First-principles data

Formula & Symmetry & Case & Functional & Average isomer shift relative to CaSnO3 or SnO2 [mm/s] \\
\hline
orthorhombic Sn3In8Sr3 & #71 & Sn-119 Mossbauer data & DFT (r2SCAN) & 2.67 \\
monoclinic Sn5Ga2Ba5 & #12 & Sn-119 Mossbauer data & DFT (r2SCAN) & 2.16 \\
orthorhombic Sn3FeY & #38 & Sn-119 Mossbauer data & DFT (r2SCAN) & 2.11 \\
tetragonal Sn3Ca & #99 & Sn-119 Mossbauer data & DFT (r2SCAN) & 2.58 \\